Simulation summary

compound, symmetry, theory, result
Ag2BiAlS4, Pmn21, DFT-r2SCAN, rms atomic displacement of silver per Cartesian direction at 0 K 0.057 Å; rms atomic displacement of bismuth per Cartesian direction at 0 K 0.041 Å; rms atomic displacement of aluminum per Cartesian direction at 0 K 0.054 Å; rms atomic displacement of sulfur per Cartesian direction at 0 K 0.057 Å
orthorhombic Sr(OH)2·H2O, Pmc21, r²SCAN+rVV10, rms atomic displacement of strontium per Cartesian direction at 0 K 0.042 Å; rms atomic displacement of oxygen per Cartesian direction at 0 K 0.070 Å; rms atomic displacement of hydrogen per Cartesian direction at 0 K 0.141 Å
HfGa2-type Al2Ti, -, DFT-r2SCAN, rms atomic displacement of titanium per Cartesian direction at 0 K 0.041 Å; rms atomic displacement of aluminum per Cartesian direction at 0 K 0.049 Å
nevskite (bismuth monoselenide), -, r²SCAN+rVV10, rms atomic displacement of bismuth per Cartesian direction at 0 K 0.038 Å; rms atomic displacement of selenium per Cartesian direction at 0 K 0.045 Å